DFT results

We ran r²SCAN+rVV10 on Sr2InBiP in P21/m and found that its plasma frequency is 2.02 eV, its vF,rms is 3.52 ×10⁵ m/s, its resistivity–mean free path product (ρλ) is 45.4 ×10⁻¹⁶ Ω m², its minimum plasma frequency is 1.47 eV, its largest principal value of ωp is 2.37 eV and its best-axis ρλ is 32.7 ×10⁻¹⁶ Ω m².

When C16H10O2S in P-1 is calculated with r²SCAN+rVV10, the E_above_hull is 233 meV per atom, the cohesion energy is 5.42 eV atom⁻¹ and the crystal density is 1.49 g/cm3.

We ran DFT (r2SCAN) on Rb4AcNp3O12 in Im-3m and found that its Np–O nearest-neighbor distance is 1.96 Å, its Ac–O nearest-neighbor distance is 2.43 Å and its Rb–O nearest-neighbor distance is 3.11 Å.

We ran DFT (r2SCAN) on ThTl in Pbcm and found that its ρ × λ (worst axis) is 72.6 ×10⁻¹⁶ Ω m².

We ran DFT (r2SCAN) on YFe2Al9 in I41/amd and found that its atomic volume is 15.7 Å³/atom.

We ran hybrid DFT (HSE06) on PaFe4P12 in Im-3 and found that its theoretical direct band gap is 1.29 eV.

We ran r²SCAN+U on SrPuIrO6 in P-31c and found that its magnitude of the O quadrupole coupling constant is 4.89 MHz and its position of the highest-frequency peak in the oxygen NQR spectrum is 1.30 MHz.

We ran rev-vdW-DF2 on Ta8SeS3 in I4mm (at 12 GPa) and found that its R at 589 nm is 54.99 %, its refractive index at a wavelength of 589 nm is 3.288, its extinction coefficient at 589 nm is 3.291 and its extinction coefficient at 193 nm is 2.740.

When MnSb3 in Im-3 is calculated with r²SCAN+rVV10, the elastic shear modulus is 30.5 GPa, the Young's modulus (Y) is 73.6 GPa, the ν is 0.21, the crystal density is 6.41 g/cm3, the bulk modulus of elasticity is 41.7 GPa and the universal anisotropy index A^U is 0.19.

When ZnAlON in Pca21 is calculated with DFT (r2SCAN), the Zn root mean square displacement (1D RMSD) at 0 K is 0.045 Å, the Al root mean square displacement (1D RMSD) at 0 K is 0.043 Å, the O root mean square displacement (1D RMSD) at 0 K is 0.053 Å and the N root mean square displacement (1D RMSD) at 0 K is 0.054 Å.

When the (101) surface of YTa6C3S6 in C2/m (ending in 3 S over YTa6C3) is calculated with DFT (r2SCAN), the E_vac − EF is 3.82 eV.

We ran r²SCAN+rVV10 on Be2C in Fm-3m and found that its B0 is 208 GPa.

We ran DFT (r2SCAN) on Y3Ni11Ge4 in P63/mmc and found that its E_form is -0.40 eV atom⁻¹.

When Pd on the Pt site (Pd_{Pt}) (next to 3 Ge, 5 Pt and 2 Si) in Pt6Ge3Si in C2/m (substituted fraction x = 1/18) is calculated with DFT (r2SCAN), the cell length a is 12.34 Å, the unit cell dimension b is 3.349 Å, the lattice constant c is 7.655 Å, the mean distance between the dopant and its 10 nearest neighbours is 2.732 Å and the lattice volume change on a per-atom basis is -0.137 %.

When PdCu4Sb in F-43m is calculated with DFT-PBEsol, the electronic density of states near the Fermi level (within about 0.2 eV) is 0.395 states/eV per atom.

When SrAs3 in C2/m is calculated with r²SCAN+rVV10, the elastic shear modulus is 27.0 GPa, the Young's modulus (Y) is 67.7 GPa, the ν is 0.25, the crystal density is 5.19 g/cm3, the bulk modulus of elasticity is 45.3 GPa and the universal anisotropy index A^U is 1.2.

When the Ag(001)/fluorite-structured CaF2(111) interface is calculated with r²SCAN+rVV10, the vertical distance across the interface is 2.65 Å.

We ran DFT (r2SCAN) on InNbO4 in Pnc2 (temperature: 300 K) and found that its frequency at 50% cumulative lattice thermal conductivity for 100 nm grains is 89 1/cm and its frequency at 90% cumulative lattice thermal conductivity for 100 nm grains is 240 1/cm.

We ran EV93 on a (11-20) slab of LiBeAs in P63mc (slab thickness = 3.8 Å) and found that its E_vac − E_CBM is 2.40 eV.

When Ca2LaPtO6 in P21/c is calculated with DFT (r2SCAN), the calcium 3d density of states at the Fermi energy per eV per calcium atom is 0.047, the lanthanum 5d density of states at the Fermi energy per eV per lanthanum atom is 0.033, the lanthanum 4f density of states at the Fermi energy per eV per lanthanum atom is 0.035, the platinum 5d density of states at the Fermi energy per eV per platinum atom is 1.26 and the oxygen 2p density of states at the Fermi energy per eV per oxygen atom is 0.30.

When YIr2B in P6222 is calculated with DFT (r2SCAN), the crystal density is 12.8 g/cm3.

When Ni16CuSn3GePTeSe in I4mm is calculated with DFT (r2SCAN) (remark: the magnetic order is undecided), the net magnetization is 0.02 Bohr magnetons per atom.

When Ti3Si2N6 in P-3m1 is calculated with r²SCAN, from the optical spectrum, the Drude plasma energy ħω_p is 3.23 eV.

We ran DFT (r2SCAN) on LaPdGa3 in Cmcm (remark: metallic, and in good metals electrons carry most of the heat) and found that its ratio of bulk to shear moduli (K/G) is 2.08, its P-wave velocity VP is 4.48 km s⁻¹, its transverse sound velocity is 2.42 km s⁻¹, its average elastic wave velocity vm is 2.71 km s⁻¹, its Debye temperature TD is 298 K and its κph,min is 0.71 W/m·K.

When C8H7N3O2 in P-1 is calculated with r²SCAN+rVV10, the Bader volume averaged over C sites is 8.6 Å3, the Bader volume averaged over H sites is 6.1 Å3, the Bader volume averaged over O sites is 15.9 Å3 and the Bader volume averaged over N sites is 13.9 Å3.

When Ac2AgIrO8 in P-1 is calculated with DFT (r2SCAN), the mean Bader charge on silver atoms is 1.10 e, the mean Bader charge on actinium atoms is 2.35 e, the mean Bader charge on iridium atoms is 2.37 e and the mean Bader charge on oxygen atoms is -1.02 e.

When Ti5NbMn6 in Immm is calculated with DFT (r2SCAN), the principal component of the electric field gradient at the niobium site is 0.55 ×10²¹ V/m², the asymmetry parameter of the electric field gradient at Nb is 0.19, the magnitude of the Nb quadrupole coupling constant is 4.26 MHz and the position of the highest-frequency peak in the niobium NQR spectrum is 0.707 MHz.

We ran DFT (r2SCAN) on Li2CaSnS4 in I-42m and found that its energy separation between the two highest valence bands is 0.42 eV.

We ran r²SCAN+rVV10 with HSE06 band edges on Cs2O(10-14) (R-3m) deposited on InGaZnO4(11-20) (R3m) and found that its valence band lineup (film measured from the substrate) is 1.05 eV and its conduction band lineup (film measured from the substrate) is 0.333 eV.

When L21 TaNi2Al (biaxial ε∥ = -0.5%, (001) plane) is calculated with hybrid DFT (HSE06), the softest optical mode frequency at q = 0 (negative if unstable) is 132.6 1/cm.

We ran DD-RSH-CAM on a missing O atom (v_{O}) in In6WO12 in R-3 (on the 18f position with (x, y, z) = (0.02, 0.18, 0.88)) (remark: further charges may be stable) and found that its trap level Et − Ev (2+/1+) is 3.96 eV, its trap depth Ec − Et (2+/1+) is 0.73 eV, its trap level Et − Ev (1+/0) is 4.47 eV and its trap depth Ec − Et (1+/0) is 0.22 eV.

We ran r²SCAN with HSE06 band edges on In on the Cd site (In_{Cd}) in Cu2CdSiSeS3 in Cm and found that its trap level Et − Ev (1+/0) is 1.65 eV, its trap depth Ec − Et (1+/0) is 0.44 eV, its trap level Et − Ev (0/1-) is 1.85 eV and its trap depth Ec − Et (0/1-) is 0.24 eV.